Computed values

Compound	Space group	Case	expt.	Theory	n(589 nm) with excitonic effects
Ga3BN4	P-43m, no. 215	-	-	HSE06+BSE	2.366
Li2H6PtO6	P-3, no. 147	-1.5% biaxial strain in the (0001) plane	-	G0W0+BSE	1.824
ilmenite-type calcium tin oxide	-	-	-	HSE06+BSE	1.974
fluorite cadmium(II) fluoride	Fm-3m, no. 225	-	refractive index 1.562 (at 589 nm)	HSE06+BSE	1.701